Calculated properties

BaZn5 (Cmcm) | r2SCAN | superconducting gap 0.069 meV | London penetration depth 61 nm | coherence length 1200 nm | Sommerfeld coefficient with phonon enhancement 7.4 mJ/(K² mol of formula units) | states of both spins at Fermi level 0.36 per eV per atom | plasma energy 3.9 eV
NiAs-type scandium monotelluride (P63/mmc) | PBEsol + SOC | superconducting gap 0.017 meV | London penetration depth 72 nm | coherence length 3200 nm | Sommerfeld coefficient with phonon enhancement 5.2 mJ/(K² mol of formula units) | states of both spins at Fermi level 0.80 per eV per atom | plasma energy 3.2 eV
Ta3W (P4/mmm) | PBEsol + SOC | superconducting gap 0.46 meV | gap spread 35 % | London penetration depth 31 nm | coherence length 170 nm | Sommerfeld coefficient with phonon enhancement 17 mJ/(K² mol of formula units) | states of both spins at Fermi level 1.07 per eV per atom
V2P (Pnma) | r2SCAN | superconducting gap 0.53 meV | gap spread 35 % | London penetration depth 67 nm | coherence length 80 nm | Sommerfeld coefficient with phonon enhancement 7.1 mJ/(K² mol of formula units) | states of both spins at Fermi level 0.64 per eV per atom
CsCl-type TaW | r2SCAN | superconducting gap 0.091 meV | London penetration depth 30 nm | coherence length 1100 nm | Sommerfeld coefficient with phonon enhancement 5.6 mJ/(K² mol of formula units) | states of both spins at Fermi level 0.81 per eV per atom | plasma energy 8.1 eV
Ca4PtGa3 (Pmm2) | r2SCAN | superconducting gap 0.026 meV | London penetration depth 68 nm | coherence length 2600 nm | Sommerfeld coefficient with phonon enhancement 15 mJ/(K² mol of formula units) | states of both spins at Fermi level 0.55 per eV per atom | plasma energy 3.4 eV
Pt2Sn3 (P63/mmc) | r2SCAN | superconducting gap 0.032 meV | London penetration depth 42 nm | coherence length 4400 nm | Sommerfeld coefficient with phonon enhancement 5.0 mJ/(K² mol of formula units) | states of both spins at Fermi level 0.30 per eV per atom | plasma energy 5.7 eV
YPdGa (Pnma) | r2SCAN | superconducting gap 0.15 meV | gap spread 32 % | London penetration depth 64 nm | coherence length 410 nm | Sommerfeld coefficient with phonon enhancement 5.9 mJ/(K² mol of formula units) | states of both spins at Fermi level 0.54 per eV per atom
Ti3AlC4 (Pm-3m) | r2SCAN | superconducting gap 0.16 meV | gap spread 27 % | London penetration depth 50 nm | coherence length 460 nm | Sommerfeld coefficient with phonon enhancement 9.0 mJ/(K² mol of formula units) | states of both spins at Fermi level 0.34 per eV per atom
Ti4WIr3 (I4/mmm) | PBEsol + SOC | superconducting gap 0.091 meV | London penetration depth 68 nm | coherence length 550 nm | Sommerfeld coefficient with phonon enhancement 16 mJ/(K² mol of formula units) | states of both spins at Fermi level 0.59 per eV per atom | plasma energy 3.5 eV
Ru5Si3 (Pbam) | r2SCAN | superconducting gap 0.66 meV | gap spread 35 % | London penetration depth 83 nm | coherence length 49 nm | Sommerfeld coefficient with phonon enhancement 23 mJ/(K² mol of formula units) | states of both spins at Fermi level 0.71 per eV per atom
Y2ZrN3 (P-3m1) | r2SCAN | superconducting gap 0.14 meV | gap spread 45 % | London penetration depth 50 nm | coherence length 820 nm | Sommerfeld coefficient with phonon enhancement 3.6 mJ/(K² mol of formula units) | states of both spins at Fermi level 0.18 per eV per atom
TaMoN (P4/nmm) | r2SCAN | superconducting gap 0.074 meV | gap spread 260 % | London penetration depth 42 nm | coherence length 1600 nm | Sommerfeld coefficient with phonon enhancement 2.3 mJ/(K² mol of formula units) | states of both spins at Fermi level 0.23 per eV per atom